Calculated properties

cubic zirconium oxide sulfide, Zrᵢ
functional: r2SCAN with HSE06 band edges
number of unpaired electrons (q = +4): 0.00
number of unpaired electrons (q = +3): 1
number of unpaired electrons (q = +2): 0.00
number of unpaired electrons (q = +1): 1
number of unpaired electrons (q = 0): 0.00

Zn2SiO4 (I-42d), Al on Si's site
functional: r2SCAN with HSE06 band edges
remark: further charges may be stable
number of unpaired electrons (q = 0): 1
number of unpaired electrons (q = -1): 0.00

AgNbO₈P₂ (No. 12), F_O, Wyck. 4i, x/a = 0.24, y/b = 0, z/c = 0.11
functional: r2SCAN with HSE06 band edges
remark: further charges may be stable
number of unpaired electrons (q = +1): 0.00
number of unpaired electrons (q = 0): 1

Ag₂CdGeS₄ (No. 31), v_Cd
functional: r2SCAN with HSE06 band edges
number of unpaired electrons (q = 0): 0.00
number of unpaired electrons (q = -1): 1
number of unpaired electrons (q = -2): 0.00

zircon-type scandium(III) phosphate, Oᵢ
functional: r2SCAN with HSE06 band edges
remark: further charges may be stable
number of unpaired electrons (q = +2): 0.00
number of unpaired electrons (q = +1): 1
number of unpaired electrons (q = 0): 0.00
number of unpaired electrons (q = -2): 0.00

Cu₂Ga₂STe₃ (No. 5), vanadium-on-Cu substitution
functional: r2SCAN+rVV10 with HSE06 band edges
number of unpaired electrons (q = +2): 2
number of unpaired electrons (q = +1): 3
number of unpaired electrons (q = 0): 4
number of unpaired electrons (q = -2): 4

In₄O₉Sc₂ (No. 165), Mg_Sc
functional: r2SCAN with HSE06 band edges
remark: further charges may be stable
number of unpaired electrons (q = 0): 1
number of unpaired electrons (q = -1): 0.00

AsI₆MgRb (No. 149), Li_Mg
functional: r2SCAN+rVV10 with HSE06 band edges
remark: further charges may be stable
number of unpaired electrons (q = 0): 1
number of unpaired electrons (q = -1): 0.00

scandium oxysulphide (No. 194), v_S
functional: r2SCAN with HSE06 band edges
remark: further charges may be stable
number of unpaired electrons (q = +2): 0.00
number of unpaired electrons (q = +1): 1
number of unpaired electrons (q = 0): 0.00

I₄Na₂Pb (No. 65), v_I, Wyckoff position 4g (0.24, 0, 0)
functional: r2SCAN+rVV10 with HSE06 band edges
remark: further charges may be stable
number of unpaired electrons (q = +1): 0.00
number of unpaired electrons (q = 0): 1
number of unpaired electrons (q = -1): 0.00

CuP₃Si₂ (No. 9), Siᵢ
functional: r2SCAN with HSE06 band edges
remark: further charges may be stable
number of unpaired electrons (q = +2): 0.00
number of unpaired electrons (q = +1): 1
number of unpaired electrons (q = 0): 0.00

MgO₃Sn₂ (No. 62), Co_Mg
functional: r2SCAN with HSE06 band edges
number of unpaired electrons (q = 0): 3
number of unpaired electrons (q = -1): 2